First-principles data

When MgCo3Si7 (space group R-3c) is calculated with r²SCAN, the cobalt 3d occupation number per atom is 8.1, the Co 3d-band center vs. EF (occupied states) is -2.09 eV, the silicon 3p occupation number per atom is 2.8 and the Si 3p-band center vs. EF (occupied states) is -4.71 eV. We ran HSE on Cs2LiTi3F12 (space group R-3m) and found that its theoretical band gap Eg is 3.3 eV. When AgZnVO4 (space group I-4) is calculated with GW (G0W0 from r2SCAN), the theoretical minimum direct band gap is 4.34 eV, the Z(VBM) is 0.74, the Z factor at the conduction band edge is 0.80, the theoretical SOC-corrected band gap is 4.12 eV and the theoretical Eg^dir (with SOC) is 4.25 eV. We ran r2SCAN+SOC on n-type conduction in rhombohedral GaS (space group R-3m) and found that its peak relaxation-time-normalized power factor at room temperature is 18 ×10¹⁰ W/(m K² s), its peak relaxation-time-normalized power factor at 600 K is 54 ×10¹⁰ W/(m K² s) and its peak relaxation-time-normalized power factor at 900 K is 89 ×10¹⁰ W/(m K² s). When tetragonal Cs2CuI2Cl4 (space group I4/mmm) is calculated with HSE, the largest unsigned sphere-projected magnetic moment among copper sites is 0.59 Bohr magnetons. When monoclinic KBiGeS4 (space group P2_1/c) is calculated with r2SCAN+rVV10, the occupied Ge 4s band centre relative to the VBM is -9.79 eV, the germanium 4p occupation number per atom is 2.2, the sulfur 3p occupation number per atom is 4.7 and the occupied S 3p band centre relative to the VBM is -1.85 eV. We ran r2SCAN shifted to the HSE06 gap on orthorhombic SrCuScTeS2 (space group Cmcm) and found that its a-axis refractive index at 589 nm is 3.00, its refractive index at 589 nm for light polarized along b is 2.81 and its nc(589 nm) is 3.64. When monoclinic La2Mg3Zn2 (space group C2/m) is calculated with r²SCAN, the elastic stiffness constant C46 is -6.0 GPa. We ran r2SCAN+rVV10 on PtTe2 (space group R-3m) and found that its imaginary part of the dielectric constant due to interband transitions at 0.5 eV is 6.9, its imaginary part of the dielectric constant due to interband transitions at 0.75 eV is 9.6, its imaginary part of the dielectric constant due to interband transitions at 1 eV is 13, its imaginary part of the dielectric constant due to interband transitions at 1.25 eV is 21, its imaginary part of the dielectric constant due to interband transitions at 1.5 eV is 20 and its imaginary part of the dielectric constant due to interband transitions at 2 eV is 21. We ran r2SCAN+U+rVV10 on triclinic VNCl4 (space group P-1) and found that its energy separation between the two highest valence bands is 0.06 eV. When n-type conduction in orthorhombic SrSi6N8 (space group Imm2) is calculated with HSE06+SOC, the peak relaxation-time-normalized power factor at room temperature is 6.3 ×10¹⁰ W/(m K² s), the peak relaxation-time-normalized power factor at 600 K is 15 ×10¹⁰ W/(m K² s) and the peak relaxation-time-normalized power factor at 900 K is 21 ×10¹⁰ W/(m K² s). When tetragonal Ca2Pt4GeSi3 (space group P-4m2) is calculated with r²SCAN, the bulk modulus B is 135 GPa.